We ran PET-OMat-S+D3(BJ) (machine-learned potential) on LaScO₃ (R3̄) and found that its volume of the conventional unit cell (hexagonal axes) is 428.0 Å³ and its number of formula units Z is 6.
We ran HSE06+D3 on NOI (Pnma) and found that its cell volume V is 317.6 Å³, its number of formula units Z is 4 and its volume per atom is 26.47 Å³.
We ran r2SCAN+rVV10 on C₁₉H₁₄BrNO₅ (P2₁) and found that its volume of the unit cell is 815.2 Å³ and its number of atoms in the cell is 80.
When Pd2PtNi3Ge2Si (Pm) is calculated with PET-OMat-S (machine-learned potential), the unit-cell volume is 123.1 Å³, the number of atoms in the cell is 9 and the volume per atom is 13.68 Å³.
We ran r2SCAN+rVV10 on KInThBr₆ (P3̄1c) and found that its volume of the conventional unit cell (Z = 2) is 704.0 Å³.
When cubic perovskite BaFeO₃ is calculated with r2SCAN, the unit cell volume is 61.13 Å³, the number of atoms in the cell is 5 and the volume per atom is 12.23 Å³.
We ran PET-OMat-S (machine-learned potential) on Ca₂RhNiGe₂ (P4̄m2) and found that its unit cell volume is 119.6 Å³, its number of formula units Z is 1 and its volume per atom is 19.94 Å³.
We ran r2SCAN+U on Cu₂OF₂ (Ibam) and found that its unit cell volume (20 atoms) is 223.8 Å³ and its volume per atom is 11.19 Å³.